Simulation summary

## AlSb(111)B/InAs(111)A, coincidence cell 4
HSE06 results
remark: not checked against measurements
valence offset (film less substrate): 0.29 eV
conduction offset (film less substrate): 1.55 eV
measured: the interface of AlSb with InAs: valence band offset = 0.18 eV (in size, film, strained InAs grown on AlSb, X-ray photoemission spectroscopy), conduction band offset = 1.35 eV (AlSb's edge is the higher, InAs Gamma minimum to AlSb X minima)

## cubic Rb3NbTe4 (space group I-43m)
r2SCAN results
volume: 44 Å³/atom

## tetragonal Ta3Ge (space group P4_2/n), 300 K
r2SCAN results
remark: metallic, and in good metals electrons carry most of the heat; the lattice part leaves out scattering by electrons, so may be too high
lattice thermal conductivity within one 100 nm grain (a): 3.6 W/(m K)
lattice thermal conductivity within one 100 nm grain (b): 3.6 W/(m K)
lattice thermal conductivity within one 100 nm grain (c): 4.9 W/(m K)

## Ge(PO4)F (space group Pnma), at 600 K
r2SCAN results
frequency below which heat is carried in 100 nm grains (50%): 99 cm-1
frequency below which heat is carried in 100 nm grains (90%): 368 cm-1

## CuZn2GaTe4 (space group I-42m), +0.8% biaxial strain in the (100) plane
r2SCAN results
lowest optical phonon at the zone centre (negative if imaginary): 58.83 cm⁻¹

## monoclinic Tl3CeBi2S6 (space group C2/m)
r2SCAN+rVV10 results
energy of formation: -0.9 eV/atom

## monoclinic CaN (space group C2/m)
r2SCAN results
electron mass (at 7° from c): 0.83 m_e
electron mass (along b): 1.4 m_e
electron mass (at 7° from the normal to the bc plane): 4.8 m_e

## orthorhombic CaPtP(110) surface (space group Pmc2_1), 3.8 Å slab
r2SCAN results
surface ionization energy: 2.6 eV

## orthorhombic NiPd14In (space group Amm2)
r2SCAN results
site moments (Ni): 1.11 μB

## trigonal NaLi2Ba3H9 (space group P-3m1)
HSE06 results
calculated least direct gap: 3.64 eV
calculated band gap with spin-orbit coupling: 3.19 eV

## Sr2NbN3 (space group C2/c), Nb on Sr's site, site 8f at 0.23 0.12 0.42
r2SCAN with HSE06 band edges results
unpaired electrons (charge +3): 0.00
unpaired electrons (charge +2): 1
unpaired electrons (charge +1): 2
unpaired electrons (charge 0): 3
unpaired electrons (charge -1): 0.00

## Pt4AuSe8 (space group F-43m)
r2SCAN results
interband ε2 (3 eV): 13
interband ε2 (5 eV): 5.3